Within r2SCAN+rVV10, Rb2CeSnSe4 (rubidium cerium tin selenide) (space group P2/m) is found to have a magnetic moment of 0.00 μ_B/atom. Within r2SCAN, HT-LiCoO2 is found to have a magnetic moment of 0.00 μ_B/atom. Within r2SCAN, BiScTe3 (space group P21/m) is found to have a magnetic moment of 0.00 μ_B/atom. C8H16Mn3N6O16 (space group P-1) was studied in r2SCAN+U+rVV10, where its magnetic moment equals 0.10 μ_B/atom. Within r2SCAN, ZrTi3N (zirconium titanium nitride) (space group Cmcm) (remark: the magnetic order is undecided) is found to have a magnetic moment of 0.02 μ_B/atom. Hf6FePt2 (space group Amm2) was studied in r2SCAN, where its magnetic moment equals 0.00 μ_B/atom. Within r2SCAN+U, TiTaO3 (space group P21) is found to have a magnetic moment of 0.02 μ_B/atom. C8H6Cl4CuN4 (space group P2_1/c) was studied in r2SCAN+rVV10, where its magnetic moment equals 0.00 μ_B/atom. Within HSE06, Ce3Ni2O6 (cerium nickel oxide) (space group I4/mmm) (remark: doubtful) is found to have a magnetic moment of 0.36 μ_B/atom. YCrO4 (space group I41/amd) was studied in PBE+U, where its magnetic moment equals 0.17 μ_B/atom. Fe3Ni20B6 (iron nickel boride) (space group Fm-3m) was studied in r2SCAN, where its magnetic moment equals 0.50 μ_B/atom. B2 TiAu was studied in HSE06 (remark: doubtful), where its magnetic moment equals 0.67 μ_B/atom. La6AlCrO2 (lanthanum aluminum chromium oxide) (space group Fm-3m) was studied in LDA, where its magnetic moment equals 0.39 μ_B/atom. Within optB88-vdW, Ni3Ag (space group C2/m) is found to have a magnetic moment of 0.41 μ_B/atom. Within SOGGA, intermetallic Hf3Cr2In3 (space group Immm) (remark: not the ground state) is found to have a magnetic moment of 0.65 μ_B/atom. Within r2SCAN+rVV10, intermetallic Zr4CoBi2 (space group I4/mcm) is found to have a magnetic moment of 0.00 μ_B/atom. Within r2SCAN+rVV10, BiZn2O2(AsO4) (space group Pnma) is found to have a magnetic moment of 0.00 μ_B/atom. Within r2SCAN+U, MnVO4 (space group Imma) is found to have a magnetic moment of 0.00 μ_B/atom. Within r2SCAN+rVV10, TlPuSe2 (thallium plutonium selenide) (space group P6_3/mmc) is found to have a magnetic moment of 0.00 μ_B/atom. Mg2ZrO4 (magnesium zirconium oxide) (space group P4_122) was studied in r2SCAN+U, where its magnetic moment equals 0.00 μ_B/atom. Within r2SCAN+rVV10, MgRu15C64O64 (space group C2/m) is found to have a magnetic moment of 0.00 μ_B/atom. Sr2Y2Se5 (strontium yttrium selenide) (space group P4/mmm) was studied in r2SCAN, where its magnetic moment equals 0.00 μ_B/atom. Li4Sc3NpTe8 (lithium scandium neptunium telluride) (space group R-3m) was studied in r2SCAN+rVV10, where its magnetic moment equals 0.25 μ_B/atom. Within r2SCAN+U, Bi2FeGaO6 (space group P21/c) is found to have a magnetic moment of 0.00 μ_B/atom. Bi2Sb2Se2S (space group R-3m) was studied in r2SCAN+D4, where its magnetic moment equals 0.00 μ_B/atom. Within r2SCAN+U, Li2CoO2 (lithium cobalt oxide) (space group Ibca) is found to have a magnetic moment of 0.00 μ_B/atom. Within r2SCAN+U, Li2VO2F2 (space group Cm) is found to have a magnetic moment of 0.14 μ_B/atom. Within r2SCAN, MgGaAlS4 (magnesium gallium aluminum sulfide) (space group I-4) is found to have a magnetic moment of 0.00 μ_B/atom. Ce6CO5 (space group C2/m) was studied in r2SCAN, where its magnetic moment equals 0.00 μ_B/atom. LaPtP (lanthanum platinum phosphide) (space group P6_3/mmc) was studied in r2SCAN, where its magnetic moment equals 0.00 μ_B/atom. Within r2SCAN+rVV10, Ru2IrO7 (space group Cc) is found to have a magnetic moment of 0.00 μ_B/atom. VF3 (vanadium fluoride) (space group I4_1/a) was studied in r2SCAN+U, where its magnetic moment equals 0.50 μ_B/atom.